Computed values

- Sm2Cu2In in P4/mbm: r²SCAN magnitude of C$_{Q}$(In) 180 MHz, highest In NQR frequency 30.0 MHz
- ordered Hf$_{0.5}$Zr$_{2.5}$Al in #55: r²SCAN magnitude of C$_{Q}$(Al) 0.382 MHz, highest Al NQR frequency 0.114 MHz